First-principles data

[DFT (r2SCAN)] Ni3Pd2Pt (space group P-1): formation energy relative to the convex hull = 47 meV per atom, E_coh per atom = 4.66 eV per atom, electronic density of states at the Fermi level N(EF) = 0.93 per eV per atom, unrenormalized Sommerfeld coefficient γ0 = 13.08 mJ/(mol K²), ρ_calc = 12.39 g cm⁻³, ΔEf with SOC = -0.015 eV per atom
[DFT (r2SCAN)] Sr4Au2In5 (space group P2/m): formation energy relative to the convex hull = 115 meV per atom, E_coh per atom = 2.94 eV per atom, electronic density of states at the Fermi level N(EF) = 0.48 per eV per atom, unrenormalized Sommerfeld coefficient γ0 = 12.4 mJ/(mol K²), ρ_calc = 6.72 g cm⁻³, ΔEf with SOC = -0.579 eV per atom
[DFT (r2SCAN)] MnNi4Pt (space group Cmmm): formation energy relative to the convex hull = 39 meV per atom, E_coh per atom = 4.80 eV per atom, electronic density of states at the Fermi level N(EF) = 0.67 per eV per atom, unrenormalized Sommerfeld coefficient γ0 = 9.48 mJ/(mol K²), ρ_calc = 11.27 g cm⁻³, ΔEf with SOC = -0.210 eV per atom
[DFT (r2SCAN)] Pd5Au5Zn2 (space group C2/m): formation energy relative to the convex hull = 38 meV per atom, E_coh per atom = 3.64 eV per atom, electronic density of states at the Fermi level N(EF) = 0.30 per eV per atom, unrenormalized Sommerfeld coefficient γ0 = 8.5 mJ/(mol K²), ρ_calc = 14.52 g cm⁻³, ΔEf with SOC = -0.266 eV per atom
[DFT (r2SCAN)] BaMgPdSn2 (space group P4/nmm): formation energy relative to the convex hull = 25 meV per atom, E_coh per atom = 3.55 eV per atom, electronic density of states at the Fermi level N(EF) = 0.42 per eV per atom, unrenormalized Sommerfeld coefficient γ0 = 4.95 mJ/(mol K²), ρ_calc = 6.29 g cm⁻³, ΔEf with SOC = -0.679 eV per atom
[r2SCAN+rVV10] titanium(II) telluride (TiTe) (space group P4/nmm): formation energy relative to the convex hull = 44 meV per atom, E_coh per atom = 4.50 eV per atom, electronic density of states at the Fermi level N(EF) = 0.47 per eV per atom, unrenormalized Sommerfeld coefficient γ0 = 2.20 mJ/(mol K²), ρ_calc = 6.44 g cm⁻³, ΔEf with SOC = -0.780 eV per atom
[DFT (r2SCAN)] LaYbOs2Si2 (space group P4mm): formation energy relative to the convex hull = 4 meV per atom, E_coh per atom = 5.92 eV per atom, electronic density of states at the Fermi level N(EF) = 0.74 per eV per atom, unrenormalized Sommerfeld coefficient γ0 = 10.50 mJ/(mol K²), ρ_calc = 10.11 g cm⁻³, ΔEf with SOC = -0.655 eV per atom
[r2SCAN+U+rVV10] MnAmI6 (space group C2/m): formation energy relative to the convex hull = 93 meV per atom, electronic density of states at the Fermi level N(EF) = 0.38 per eV per atom, unrenormalized Sommerfeld coefficient γ0 = 7.28 mJ/(mol K²), ρ_calc = 5.51 g cm⁻³, ΔEf with SOC = -0.917 eV per atom